tetragonal BSbO4 in I4_1/amd
functional: DFT (PBEsol)
volume of the conventional unit cell (Z = 4): 218.4 Å³

rhombohedral SnSb3 in R-3m
functional: DFT (PBEsol)
volume of the conventional unit cell (hexagonal axes): 696.7 Å³
number of atoms in the cell: 24

monoclinic Sc8Te3Se9 in C2
functional: r2SCAN meta-GGA
volume of the conventional unit cell: 1032 Å³
number of formula units Z: 2
volume per atom: 25.80 Å³

rhombohedral B4AlNAs4 in R3m
functional: SevenNet-0 (machine-learned potential)
volume of the conventional unit cell (hexagonal axes, 30 atoms): 400.6 Å³

trigonal PdZnSb2 in P-3m1
functional: SevenNet-l3i5 (machine-learned potential)
volume of the conventional unit cell (Z = 1): 88.39 Å³

tetragonal AgGa2 in P4/mmm
functional: PET-OMat-S (machine-learned potential)
volume of the conventional unit cell (3 atoms): 56.21 Å³
volume per atom: 18.74 Å³

tetragonal Ag4SnIn in P4/mmm
functional: r2SCAN meta-GGA
volume of the conventional unit cell (Z = 1): 117.3 Å³

Ti6In2O in C2/m
functional: r2SCAN meta-GGA
volume of the conventional unit cell: 293.2 Å³
number of atoms in the cell: 18

rhombohedral ZnInPSe in R3m
functional: MACE-MPA-0+D3(BJ) (machine-learned potential)
volume of the conventional unit cell (hexagonal axes): 291.8 Å³
number of atoms in the cell: 12

Al2(CN2)3 in Cmmm
functional: DFT (PBE)
volume of the conventional unit cell (Z = 2): 609.6 Å³
volume per atom: 27.71 Å³

SiSn in P63mc
functional: PET-OMAD-S (machine-learned potential)
volume of the conventional unit cell: 107.5 Å³
number of formula units Z: 2
volume per atom: 26.88 Å³

tetragonal HfTiPd in P4/nmm
functional: MACE-MPA-0 (machine-learned potential)
volume of the conventional unit cell (Z = 2): 107.0 Å³

MgCd5Si6P12 in Pc
functional: HSEsol
volume of the conventional unit cell: 997.9 Å³
number of atoms in the cell: 48
volume per atom: 20.79 Å³

trigonal NiSn2F6 in P-3
functional: r2SCAN+U+rVV10
volume of the conventional unit cell (9 atoms): 125.1 Å³

orthorhombic BaIr2In5 in Immm
functional: r2SCAN meta-GGA
volume of the conventional unit cell: 390.1 Å³
number of atoms in the cell: 16
volume per atom: 24.38 Å³

cubic HfRuIrGa in F-43m
functional: DFT-LDA
volume of the conventional unit cell: 236.1 Å³
number of atoms in the cell: 16
volume per atom: 14.75 Å³